{"compound": "MgNbVO2F8", "space_group": "Cm, No. 8", "method": "MACE-MPA-0+D3(BJ) (machine-learned potential)", "remark": "doubtful: it relaxed to a cell whose proportions differ from the given one's by over 8%", "volume of the unit cell (Z = 2) [Å³]": 432.4}
{"compound": "BaSr5S2Se4", "space_group": "C2/m, No. 12", "method": "PET-OMAD-S (machine-learned potential)", "unit cell volume (Z = 2) [Å³]": 709.7}
{"compound": "PtCu2Be3", "space_group": "R-3m, No. 166", "method": "r2SCAN", "conventional cell volume (hexagonal axes, Z = 3) [Å³]": 194.2}
{"compound": "Cd2Zn3Te5", "space_group": "I-4m2, No. 119", "method": "r2SCAN", "unit cell volume [Å³]": 622.5, "number of formula units Z": 2}
{"compound": "NbMoSe4", "space_group": "P-3m1, No. 164", "method": "rev-vdW-DF2", "unit cell volume (Z = 2) [Å³]": 254.6, "volume per atom [Å³]": 21.21}
{"compound": "Ti3GeO8", "space_group": "P3m1", "method": "rigid-ion Morse (force field)", "unit cell volume [Å³]": 271.6, "number of atoms in the cell": 12, "volume per atom [Å³]": 22.63}
{"compound": "ilmenite-type lithium niobate", "method": "AM05", "conventional cell volume (hexagonal axes, Z = 6) [Å³]": 335.1}
{"compound": "Pd2AgSn", "space_group": "P4/mmm", "method": "PBEsol", "volume of the conventional unit cell [Å³]": 66.11, "number of atoms in the cell": 4}